First-principles data

sodium aluminum scandium telluride (Na2AlScTe4) (P2/m) was studied in PET-OMat-S (machine-learned potential), where its unit cell volume equals 229.9 Å³ and its number of atoms in the cell equals 8.
the Mg-Lu-Zn compound MgLuZn (P-62m) was studied in r2SCAN meta-GGA, where its unit cell volume (Z = 3) equals 191.4 Å³.
zirconium manganese germanide (Zr3Mn2Ge3) (Cmcm) was studied in r2SCAN meta-GGA, where its volume of the unit cell equals 564.2 Å³ and its number of formula units Z equals 4.
Within HSE06 hybrid DFT, lutetium cobalt fluoride (LuCoF5) (C2/c) is found to have a cell volume V (28 atoms) of 404.2 Å³ and a volume per atom of 14.44 Å³.